DFT results

When Ni3Sb (space group Pm-3m) is calculated with r²SCAN, the unit cell volume (Z = 1) is 50.32 Å³. We ran PBEsol on Pd3Ti (space group I4/mmm) and found that its unit cell volume is 116.3 Å³ and its number of atoms in the cell is 8. We ran TM on WV2 (space group P-3m1) and found that its unit cell volume (Z = 1) is 42.54 Å³. When OsAsTe (space group P2_1/c) is calculated with r²SCAN, the unit cell volume is 241.2 Å³ and the number of atoms in the cell is 12. When HfSi2 (hafnium disilicide) (space group Fddd) is calculated with PBEsol, the unit cell volume (Z = 8) is 378.0 Å³ and the volume per atom is 15.75 Å³. We ran r2SCAN+U on Ti3Mn5Ge2O20 (space group P2/m) and found that its unit cell volume (30 atoms) is 289.2 Å³. We ran r²SCAN on Cr2Mn2NiSe6 (space group C2/m) and found that its unit cell volume is 435.6 Å³ and its number of atoms in the cell is 22. When Cs2PdBr4 (cesium tetrabromopalladate(II)) (space group Cmce) is calculated with r2SCAN+rVV10, the unit cell volume (Z = 4) is 1001 Å³.